r²SCAN predicts that monoclinic Fe3CoPd2 (C2/m) (remark: another spin order may be lower) has a total spin moment per formula unit of 11.70 μB.

HSE06 gives hexagonal LiF (P6_422) a total spin moment of 0.00 μB/formula unit.

r2SCAN+rVV10 gives tetragonal Ti3Tc2Zn (P4/mmm) a net moment per formula unit of 0.00 μB.

r2SCAN+rVV10 predicts that rhombohedral TlZn3PS3 (R3m) has a total magnetic moment of 0.00 μB/formula unit.